r2SCAN, harmonic, at constant volume run on orthorhombic Ni3Ge (Pmmn) finished: harmonic heat capacity CV at 298 K (r2SCAN) = 92.4 J/(mol K)
r2SCAN run on rhombohedral SrHgO2 (R-3m) finished: heat capacity at 50 K and constant volume = 29.6 J/(mol K), heat capacity at 100 K and constant volume = 52.0 J/(mol K), heat capacity at 200 K and constant volume = 75.2 J/(mol K), heat capacity at 298 K and constant volume = 85.2 J/(mol K), heat capacity at 600 K and constant volume = 95.2 J/(mol K), heat capacity at 1000 K and constant volume = 98.0 J/(mol K)
r2SCAN run on tetragonal Sc5Cu2Sb (I4/mcm) finished: convex hull distance ΔE_hull = 16 meV/atom, cohesive energy Ec = 4.27 eV atom⁻¹, total DOS at the Fermi energy = 1.03 per eV per atom, bare linear specific-heat coefficient γb = 19.36 mJ/(mol K²), density = 4.80 g/cm^3, formation enthalpy with spin-orbit coupling = -0.466 eV atom⁻¹
r2SCAN run on cubic Y12Co6Sb (Im-3) finished: convex hull distance ΔE_hull = 16 meV/atom, cohesive energy Ec = 4.45 eV atom⁻¹, total DOS at the Fermi energy = 0.52 per eV per atom, bare linear specific-heat coefficient γb = 23.6 mJ/(mol K²), density = 5.56 g/cm^3, formation enthalpy with spin-orbit coupling = -0.219 eV atom⁻¹